First-principles data

Formula  Space group  Method  Result
Mg3Zn4Se7  R3m  DFT-r2SCAN  E_form -1.10 eV/atom
MoGaAl4  P6_322, hexagonal  DFT-r2SCAN  Re(ε) at 633 nm 26; imaginary permittivity ε″ at 633 nm 33